DFT results

At the r2SCAN+rVV10, with faces that a learned potential relaxed and DFT didn't level, trigonal Na-Eu-Ir compound Na2Eu2Ir [P-3m1, trigonal] (face: (0 0 1)) shows a 5 nm particle formation energy from slabs optimized with a machine learning potential rather than DFT of -0.012 eV atom⁻¹.
According to r2SCAN, with faces that a learned potential relaxed and DFT didn't, orthorhombic BaRu2Ge2 (barium ruthenium germanide) [Fddd, orthorhombic] has a 5 nm particle formation energy from slabs optimized with a machine learning potential rather than DFT of -0.292 eV atom⁻¹.